{"formula": "PdTe₅", "sg": "P-3m1, #164", "xc": "r²SCAN+rVV10", "net moment [μB per formula unit]": 0.00}
{"formula": "Hf₂Co₃Ni₄", "sg": "C2/m, #12", "xc": "optPBE-vdW", "remark": "other calculations of this phase find no net moment", "magnetic moment [μB/formula unit]": 2.55}